Calculated properties

Sc3Be3Ge2Si (P-6m2, #187) | DFT-r2SCAN | total magnetic moment: 0.00 μB/formula unit
Pd2CuGa6 (P-3m1) | DFT-r2SCAN | total magnetic moment: 0.00 μB/formula unit
Sc3Fe2Co6Ni (R-3m, #166) | DFT-PBEsol (remark: doubtful; another spin order may be lower) | total magnetic moment: 9.73 μB/formula unit
Sc5Ga3 (Pbam, #55) | DFT-r2SCAN | total magnetic moment: 0.00 μB/formula unit
Li2BaSnSe4 (I-42m, #121) | DFT-PBE | total magnetic moment: 0.00 μB/formula unit
TiGa2Sn2 (C2/m) | DFT-r2SCAN | total magnetic moment: 0.00 μB/formula unit
Cs3Cu2FeF9 (P4/mmm, #123) | PBE+U (remark: another spin order may be lower) | total magnetic moment: 6.0 μB/formula unit
NaNi2CoF8 (Cmmm, #65) | r2SCAN+U | total magnetic moment: 0.00 μB/formula unit
Ba2SrIrO6 (C2/m, #12) | MS0 (remark: other calculations of this phase find no net moment) | total magnetic moment: 3.00 μB/formula unit
Cs3K3Ba4Ta2O12 (F222, #22) | r2SCAN+rVV10 | total magnetic moment: 0.00 μB/formula unit
TlBSe3 (Cc) | DFT-PBE | total magnetic moment: 0.00 μB/formula unit
InGaAl2O6 (C2/m, #12) | r2SCAN+rVV10 | total magnetic moment: 0.00 μB/formula unit
Zn4SeS3 (P-43m) | DFT-r2SCAN | total magnetic moment: 0.00 μB/formula unit
SiB3N4 (P-3m1, #164) | DFT-PBE | total magnetic moment: 0.00 μB/formula unit
Sr2Pd2FeRuGe4 (C222, #21) | DFT-HSE06 (remark: doubtful: the cell isn't fully relaxed; another spin order may be lower) | total magnetic moment: 3.21 μB/formula unit
monoclinic zinc diarsenide | r2SCAN+rVV10 | total magnetic moment: 0.00 μB/formula unit
ZnMnF6 (R-3) | DFT-HSE06 | total magnetic moment: 3.00 μB/formula unit
Rb3NaRu2O8 (P-3m1, #164) | DFT-r2SCAN | total magnetic moment: 0.00 μB/formula unit
Ba2Al2I (P63/mmc, #194) | DFT-r2SCAN | total magnetic moment: 0.00 μB/formula unit
La3Co5HfO14 (P1, #1) | PBE+U (remark: another spin order may be lower) | total magnetic moment: 4.00 μB/formula unit
LuVNi2Sb2 (I-42d, #122) | DFT-r2SCAN | total magnetic moment: 2.00 μB/formula unit
MgZr2H6 (R-3m, #166) | DFT-PBEsol | total magnetic moment: 0.00 μB/formula unit
FeCo2Ir5 (Immm, #71) | DFT-r2SCAN | total magnetic moment: 0.00 μB/formula unit
Ag2AlO2 (P-3m1, #164) | DFT-r2SCAN | total magnetic moment: 0.00 μB/formula unit
KLaZrRuO6 (F-43m, #216) | DFT-PBEsol (remark: another spin order may be lower) | total magnetic moment: 2.00 μB/formula unit
hexagonal BiPO4 (P3121) | r2SCAN+rVV10 | total magnetic moment: 0.00 μB/formula unit
LiFeMnO4 (Imma, #74) | DFT-r2SCAN | total magnetic moment: 2.00 μB/formula unit
PbMnO3 (R-3) | r2SCAN+U | total magnetic moment: 0.00 μB/formula unit
FePt4Ni4 (I4/mmm, #139) | DFT-r2SCAN | total magnetic moment: 8.02 μB/formula unit
CoPd3 (R-3m, #166) | DFT-PBEsol | total magnetic moment: 2.90 μB/formula unit
Mn2Ti3SnO12 (Cmmm, #65) | r2SCAN+U | total magnetic moment: 0.00 μB/formula unit
iron diantimonide (Pnnm, #58) | DFT-r2SCAN | total magnetic moment: 0.00 μB/formula unit